Q: What does r²SCAN give for NaCuHfSe3 in #62?
A: The volume of the conventional unit cell is 534.2 Å³ and the number of formula units Z is 4.

Task: estimate the r²SCAN result for MoRh6Sn in #123.
Answer: volume of the conventional unit cell (8 atoms) 116.9 Å³